{"compound": "La3Co4Sn4", "space_group": "I-43m", "system": "119Sn Mössbauer spectrum", "method": "r2SCAN", "isomer shift against CaSnO3 or SnO2 (Sn) [mm/s]": 1.79, "quadrupole splitting (Sn) [mm/s]": 0.93, "field gradient Vzz (Sn) [×10²¹ V/m²]": -11.3, "field gradient's asymmetry (Sn)": 0.06}
{"compound": "Sc4InSnC2", "space_group": "P-6m2", "system": "119Sn Mössbauer spectrum", "method": "r2SCAN", "isomer shift against CaSnO3 or SnO2 (Sn) [mm/s]": 2.23, "quadrupole splitting (Sn) [mm/s]": 3.10, "field gradient Vzz (Sn) [×10²¹ V/m²]": -37.4, "field gradient's asymmetry (Sn)": 0.00}
{"compound": "BaO3Sn2", "space_group": "Imma, #74", "system": "Sn-119 Mossbauer data", "method": "r2SCAN", "isomer shift against CaSnO3 or SnO2 (Sn) [mm/s]": 2.35, "quadrupole splitting (Sn) [mm/s]": 2.22, "field gradient Vzz (Sn) [×10²¹ V/m²]": -26.4, "field gradient's asymmetry (Sn)": 0.30}
{"compound": "Au8CaSn2", "space_group": "Immm, #71", "system": "Sn-119 Mossbauer data", "method": "r2SCAN", "isomer shift against CaSnO3 or SnO2 (Sn) [mm/s]": 2.60, "quadrupole splitting (Sn) [mm/s]": -0.41, "field gradient Vzz (Sn) [×10²¹ V/m²]": 4.76, "field gradient's asymmetry (Sn)": 0.44}
{"compound": "BiRb2Sn", "space_group": "Pbcm, #57", "system": "Sn-119 Mossbauer data", "method": "r2SCAN+rVV10", "isomer shift against CaSnO3 or SnO2 (Sn) [mm/s]": 2.53, "quadrupole splitting (Sn) [mm/s]": -1.00, "field gradient Vzz (Sn) [×10²¹ V/m²]": 11.2, "field gradient's asymmetry (Sn)": 0.72}
{"compound": "AsCs2HSn", "space_group": "P2_1/m, #11", "system": "Sn-119 Mossbauer data", "method": "r2SCAN+rVV10", "isomer shift against CaSnO3 or SnO2 (Sn) [mm/s]": 2.20, "quadrupole splitting (Sn) [mm/s]": 1.47, "field gradient Vzz (Sn) [×10²¹ V/m²]": -17.7, "field gradient's asymmetry (Sn)": 0.12}
{"compound": "Cl2I5Rb3Sn2", "space_group": "I4/mmm, #139", "system": "Sn-119 Mossbauer data", "method": "r2SCAN+rVV10", "isomer shift against CaSnO3 or SnO2 (Sn) [mm/s]": 3.89, "quadrupole splitting (Sn) [mm/s]": 0.10, "field gradient Vzz (Sn) [×10²¹ V/m²]": -1.18, "field gradient's asymmetry (Sn)": 0.00}
{"compound": "Ni15SnZn4", "space_group": "P4/mmm, #123", "system": "Sn-119 Mossbauer data", "method": "r2SCAN", "isomer shift against CaSnO3 or SnO2 (Sn) [mm/s]": 1.39, "quadrupole splitting (Sn) [mm/s]": -0.10, "field gradient Vzz (Sn) [×10²¹ V/m²]": 1.17, "field gradient's asymmetry (Sn)": 0.00}
{"compound": "γ-SnF2", "space_group": "P41212", "system": "119Sn Mössbauer spectrum", "method": "r2SCAN", "isomer shift against CaSnO3 or SnO2 (Sn) [mm/s]": 3.50, "quadrupole splitting (Sn) [mm/s]": 1.84, "field gradient Vzz (Sn) [×10²¹ V/m²]": -22.1, "field gradient's asymmetry (Sn)": 0.17}